Computed values

| formula | symmetry | theory | distance to the convex hull [meV/atom] | cohesive energy (E<sub>coh</sub>) [eV per atom] | N(E<sub>F</sub>) [per eV per atom] | Sommerfeld parameter γ from the bare DOS at E<sub>F</sub> [mJ/(mol K²)] | mass density [g/cc] | formation enthalpy with spin-orbit coupling [eV per atom] |
|---|---|---|---|---|---|---|---|---|
| Sr<sub>8</sub>Cu<sub>2</sub>Au | C2/m | r²SCAN | 64 | 2.45 | 0.74 | 19.2 | 3.54 | -0.128 |
| Sr2PdPt4Si3 | P-4m2 | r²SCAN | 109 | 5.31 | 0.50 | 11.7 | 10.14 | -0.849 |